DFT results

[r2SCAN, harmonic] Mg3Sn (P63/mmc): vibrational contribution to the entropy at 298 K using the r²SCAN functional = 141.2 J/(mol K), maximum Γ-point phonon frequency ω_max (r²SCAN, no non-analytic term correction) = 262 cm-1, r2SCAN most negative phonon frequency (0 if no imaginary modes) = 0 cm-1, min. optical phonon freq. at Γ (DFT-r2SCAN, neg. if imag.) = 85 cm-1, first moment of the normalized r2SCAN phonon density of states = 155 cm-1, E_ZPE (r2SCAN) = 28.9 meV per atom
[r²SCAN] MgRuSi4 (I4/mcm): ΔE_hull = 135 meV per atom, cohesive energy Ec = 4.64 eV/atom, DOS(EF) = 0.13 per eV per atom, unrenormalised electronic heat capacity coefficient = 1.86 mJ/(mol K²), D_calc = 4.24 g/cc
[r²SCAN] La2Ir4CuAs3 (P-4m2): ΔE_hull = 18 meV per atom, cohesive energy Ec = 5.69 eV/atom, DOS(EF) = 0.32 per eV per atom, unrenormalised electronic heat capacity coefficient = 7.5 mJ/(mol K²), D_calc = 12.14 g/cc, formation energy with SOC = -0.784 eV/atom
[r2SCAN+rVV10] amorphous Si0.65Sr0.35O1.65 (remark: a learned potential made the glass): phonon entropy at 300 K = 2.16 k_B per atom, vibrational zero-point energy = 88.6 meV per atom
[r²SCAN] LaScPd4 (Cmcm): ΔE_hull = 61 meV per atom, cohesive energy Ec = 4.89 eV/atom, DOS(EF) = 0.35 per eV per atom, unrenormalised electronic heat capacity coefficient = 4.98 mJ/(mol K²), D_calc = 8.83 g/cc
[PBEsol+DMFT] NbCo3, (0001) film, about 14 Å thick: Sommerfeld coefficient γ = 24.704 mJ/(mol K²)
[r²SCAN] barium calcium tungstate (Ba2CaWO6) (C2/m): S_vib(50 K) = 28 J/(mol K), S_vib(100 K) = 84 J/(mol K), S_vib(200 K) = 182 J/(mol K), S_vib(298 K) = 257 J/(mol K), S_vib(600 K) = 413 J/(mol K), S_vib(1000 K) = 535 J/(mol K)
[r²SCAN] Fe4RhAu (F-43m): ΔE_hull = 136 meV per atom, cohesive energy Ec = 4.56 eV/atom, DOS(EF) = 0.56 per eV per atom, unrenormalised electronic heat capacity coefficient = 7.92 mJ/(mol K²), D_calc = 11.02 g/cc, formation energy with SOC = 0.016 eV/atom